C12H32CaO19 (C2) / r2SCAN+rVV10 / average Bader volume of Ca: 11.8 Å3 / average Bader volume of H: 3.3 Å3 / average Bader volume of C: 5.9 Å3 / average Bader volume of O: 16.1 Å3
Mg2InNbN4 (Pmn21) / DFT (r2SCAN) / average Bader volume of Mg: 5.3 Å3 / average Bader volume of In: 15.2 Å3 / average Bader volume of Nb: 11.7 Å3 / average Bader volume of N: 18.0 Å3